Simulation summary

Cl6Cs2CuZn (I4/mmm) / r2SCAN+U+rVV10 / electric field gradient Vzz at Cs -0.46 ×10²¹ V/m² / asymmetry parameter η of the Cs EFG tensor 0.02 / magnitude of e²qQ/h at the Cs site 0.039 MHz / max. NQR freq. (Cs) 0.008 MHz / electric field gradient Vzz at Cu -11.8 ×10²¹ V/m² / asymmetry parameter η of the Cu EFG tensor 0.00